Computed values

Heusler Ni2FeAl | DFT (r2SCAN) | R at λ = 450 nm 60 % | R at λ = 550 nm 52 % | R at λ = 633 nm 50 % | R at λ = 650 nm 49 %
LaAu2In (P63/mmc) | DFT (r2SCAN) | R at λ = 450 nm 40 % | R at λ = 550 nm 49 % | R at λ = 633 nm 54 % | R at λ = 650 nm 53 %
Sc3Ni8Ga4 (Fm-3m) | DFT (r2SCAN) | R at λ = 450 nm 49 % | R at λ = 550 nm 58 % | R at λ = 633 nm 61 % | R at λ = 650 nm 61 %
PdAu3Ga2 (C2/m) | DFT (r2SCAN) | R at λ = 450 nm 58 % | R at λ = 550 nm 68 % | R at λ = 633 nm 72 % | R at λ = 650 nm 73 %
SrMgGaAl2 (Imm2) | DFT (r2SCAN) | R at λ = 450 nm 54 % | R at λ = 550 nm 58 % | R at λ = 633 nm 58 % | R at λ = 650 nm 58 %
NbVPd (P-1) | DFT (r2SCAN) | R at λ = 450 nm 58 % | R at λ = 550 nm 63 % | R at λ = 633 nm 62 % | R at λ = 650 nm 63 %
γ-ZrH (P42/mmc) | DFT (r2SCAN) | R at λ = 450 nm 47 % | R at λ = 550 nm 46 % | R at λ = 633 nm 49 % | R at λ = 650 nm 50 %
AuCu3-type ThSn3 | DFT (r2SCAN) | R at λ = 450 nm 64 % | R at λ = 550 nm 67 % | R at λ = 633 nm 64 % | R at λ = 650 nm 63 %
LaRuGe (P4/nmm) | DFT (r2SCAN) | R at λ = 450 nm 43 % | R at λ = 550 nm 48 % | R at λ = 633 nm 49 % | R at λ = 650 nm 49 %
Cu6AuGe (P-6m2) | DFT (r2SCAN) | R at λ = 450 nm 61 % | R at λ = 550 nm 68 % | R at λ = 633 nm 75 % | R at λ = 650 nm 76 %
Cu8Ge3 (C2/m) | DFT (r2SCAN) | R at λ = 450 nm 57 % | R at λ = 550 nm 67 % | R at λ = 633 nm 74 % | R at λ = 650 nm 75 %
La3AuAl3 (C2/m) | DFT (r2SCAN) | R at λ = 450 nm 58 % | R at λ = 550 nm 56 % | R at λ = 633 nm 55 % | R at λ = 650 nm 55 %